Computed values

[r2SCAN+rVV10] SrSb2O4 [C2/c, monoclinic]: conventional cell volume (Z = 4) = 432.0 Å³
[DFT (PBEsol)] Rh2AuAg [P2/m, monoclinic]: unit cell volume = 60.25 Å³, number of formula units Z = 1
[r2SCAN meta-GGA] Ta3In3C2 [P-3m1, trigonal]: volume of the unit cell (8 atoms) = 135.6 Å³, volume per atom = 16.95 Å³
[r2SCAN-L] Ca4Au [Pm-3m, cubic]: cell volume V (5 atoms) = 191.8 Å³